Computed values

Cs3AlCl6 in C2/m by r2SCAN+rVV10 => net magnetic moment 0.00 μB/formula unit
CuGeO5Sn in C2/c by r2SCAN (remark: another spin order may be lower) => net magnetic moment 1.00 μB/formula unit
HfSe6SnW in P-1 by r2SCAN+rVV10 => net magnetic moment 0.00 μB/formula unit
FeMn in Pm-3m by r2SCAN => net magnetic moment 0.00 μB/formula unit
platinum digermanide in Pnnm by r2SCAN => net magnetic moment 0.00 μB/formula unit
FeO6Sr2Ta in P4/mmm by vdW-DF-cx (remark: other calculations of this phase find no net moment) => net magnetic moment 3.61 μB/formula unit
La2Mg3Zn in P63/mmc by r2SCAN (remark: the magnetic order is undecided) => net magnetic moment 0.49 μB/formula unit
F6Hg2Pb in Immm by r2SCAN => net magnetic moment 0.00 μB/formula unit
Fe4STe3 in Pmm2 by optB88-vdW (remark: another spin order may be lower) => net magnetic moment 4.79 μB/formula unit
schafarzikite (FeO4Sb2) by HSE06 (remark: in its own antiferromagnetic order) => net magnetic moment 0.00 μB/formula unit
Ge4OsRh7 in Pm by r2SCAN => net magnetic moment 0.00 μB/formula unit
BaGe2O12Sr3Ti2 in P4/mmm by r2SCAN+rVV10 => net magnetic moment 0.00 μB/formula unit